| crystal | space group | method | result |
|---|---|---|---|
| Mg4TeSe3 | P-43m | r2SCAN+rVV10 | unit cell volume 222.1 Å³; number of formula units Z 1 |
| ScAlO3 | No. 161 | MACE-MPA-0 (machine-learned potential) | unit cell volume (hexagonal axes, 30 atoms) 300.6 Å³ |
| Zn5S2Te3 | R3m | DFT-PBEsol | unit cell volume (hexagonal axes, 30 atoms) 729.8 Å³ |
| FeCo2Si | Fm-3m | PET-OMat-S (machine-learned potential) | unit cell volume 177.3 Å³; number of formula units Z 4 |
| TiGeO4 | No. 14 | DFT-PBE | unit cell volume (Z = 2) 122.8 Å³ |
| Cr4Sn3Sb(PO4)8 | Cm | r2SCAN+U | unit cell volume 1174 Å³; number of atoms in the cell 96; volume per atom 12.23 Å³ |
| MnNi6Ge | No. 123 | DFT-r2SCAN | unit cell volume (Z = 1) 88.96 Å³ |
| Ta7N9 | No. 150 | DFT-r2SCAN | unit cell volume 179.7 Å³; number of atoms in the cell 16 |